Calculated properties

compound; space group; method; result
Pt2Se3S; P-3m1; GW (G0W0@HSE06); "quasiparticle renormalization factor Z at the VBM 0.77; quasiparticle weight at the conduction band minimum 0.78"
monoclinic Sr₃Ti₂VO₉; C2/m, no. 12; GW (G0W0@r2SCAN); "quasiparticle renormalization factor Z at the VBM 0.68; quasiparticle weight at the conduction band minimum 0.70"
tetragonal La₂Hf₂O₅Se₂; I4/mmm, no. 139; GW (G0W0@r2SCAN); "quasiparticle renormalization factor Z at the VBM 0.79; quasiparticle weight at the conduction band minimum 0.80"
RuTa2O7F; Cmmm; GW (G0W0@r2SCAN); "quasiparticle renormalization factor Z at the VBM 0.70; quasiparticle weight at the conduction band minimum 0.69"
AgSc(SeO4)2; C2/m; GW (G0W0@r2SCAN); "quasiparticle renormalization factor Z at the VBM 0.77; quasiparticle weight at the conduction band minimum 0.82"
monoclinic RhSiTe; P2₁/c, no. 14; GW (G0W0@r2SCAN); "quasiparticle renormalization factor Z at the VBM 0.76; quasiparticle weight at the conduction band minimum 0.76"
PbSn3Te4; Pm-3m; GW (G0W0@HSE06); "quasiparticle renormalization factor Z at the VBM 0.77; quasiparticle weight at the conduction band minimum 0.77"
cubic ordered Mg₀.₁₂₅Zn₀.₈₇₅Se; F4̄3m, no. 216; GW (G0W0@r2SCAN); "quasiparticle renormalization factor Z at the VBM 0.78; quasiparticle weight at the conduction band minimum 0.81; theoretical E_gap with SO coupling 2.69 eV"
O1-CoO₂; -; GW (G0W0@r2SCAN); "quasiparticle renormalization factor Z at the VBM 0.64; quasiparticle weight at the conduction band minimum 0.61"